Calculated properties

hcp thulium; r²SCAN0; cell volume V 62.08 Å³; number of atoms in the cell 2; volume per atom 31.04 Å³
Ag2ClF in P4/mmm; PET-MAD-S 1.6 (machine-learned potential); cell volume V 72.88 Å³; number of atoms in the cell 4; volume per atom 18.22 Å³
Cu2MgTiTe4 in P-42m; r²SCAN+rVV10; cell volume V (Z = 1) 228.3 Å³; volume per atom 28.54 Å³
Li3Sc5Te8 in R-3m; r²SCAN+rVV10; cell volume V (hexagonal axes) 1212 Å³; number of atoms in the cell 48
CsTlRuBr6 in I-4m2, No. 119; r²SCAN; cell volume V 579.3 Å³; number of formula units Z 2
Na2WBr6 in Fm-3m, No. 225; HSE06; cell volume V 1081 Å³; number of atoms in the cell 36; volume per atom 30.04 Å³
ScAlO3 (scandium aluminate) in I4/mcm, No. 140; PBEsol; cell volume V (Z = 4) 186.8 Å³
Zn3Y in Pm-3m, No. 221; TM; cell volume V (Z = 1) 72.60 Å³
KLiZn3O4 in Cm, No. 8; MACE-MPA-0 (machine-learned potential); cell volume V 234.0 Å³; number of formula units Z 2
In2Ga4ScAlO12 in P1, No. 1; PBE; cell volume V 237.8 Å³; number of formula units Z 1; volume per atom 11.89 Å³
chalcopyrite silver gallium selenide in I-42d, No. 122; PBEsol; cell volume V 388.6 Å³; number of formula units Z 4; volume per atom 24.29 Å³
MoMnCo21B6 in F-43m, No. 216; r²SCAN; cell volume V (Z = 4) 1128 Å³
Cu2MnSiS3Se in Cm, No. 8; PET-OMat-S (machine-learned potential); cell volume V 309.3 Å³; number of formula units Z 2
Au2S3 (gold(III) sulfide) in Fdd2, No. 43; PBEsol; cell volume V 806.3 Å³; number of formula units Z 8
CsInSb in C2/m, No. 12; r²SCAN+rVV10; cell volume V 489.6 Å³; number of atoms in the cell 12
ordered Cd0.75Zn0.25Te0.75S0.25 in Pmm2, No. 25; HSE06; cell volume V 247.3 Å³; number of atoms in the cell 8; volume per atom 30.91 Å³
Sn5PbAs6 in Cm, No. 8; PET-MAD-S 1.6+D3(BJ) (machine-learned potential); cell volume V 679.3 Å³; number of formula units Z 2
AuAlSnSe4 in I-4, No. 82; HSE06; cell volume V 378.5 Å³; number of atoms in the cell 14
C7H8S in P21, No. 4; r²SCAN+D3(BJ); cell volume V 326.8 Å³; number of atoms in the cell 32; volume per atom 10.21 Å³
CsPb2Nb3O10 in P4/mmm, No. 123; r²SCAN; cell volume V 241.9 Å³; number of formula units Z 1
BeTe in F-43m; rev-vdW-DF2; cell volume V (8 atoms) 180.4 Å³
IrPdCuGa in F-43m, No. 216; LDA; cell volume V 208.1 Å³; number of atoms in the cell 16
VMnFe6 in P4/mmm; r²SCAN; cell volume V 97.12 Å³; number of formula units Z 1
BaMgSb in I4/mmm, No. 139; PET-OMat-S (machine-learned potential); cell volume V (Z = 4) 403.2 Å³